Computed values

DFT (r2SCAN) gives Ca2TiO4(1 0 0) in I4/mmm (Ca2TiO4-terminated, with Ca2TiO4 beneath) an outer atoms move out from slab middle (Ca) of -0.30 Å and an outer atoms move out from slab middle (Ti) of -0.07 Å.
DFT (r2SCAN) predicts that La10S19(1 0 1) in P4_2/n (terminated by half a plane of S, with LaS beneath) has an outer atoms move out from slab middle (S) of -0.04 Å.
DFT (r2SCAN) predicts that Ti2Ge3Si(0 0 1) in Pmma (Ge-terminated, with Ti, pattern: 2 of 2 that end so beneath) has an outer atoms move out from slab middle (Ge) of -0.07 Å.
DFT (r2SCAN) gives Ba3Ti2S7(1 0 1) in I4/mmm (terminated by half a plane of S, with TiS, S and Ba beneath) an outer atoms move out from slab middle (S) of 0.08 Å.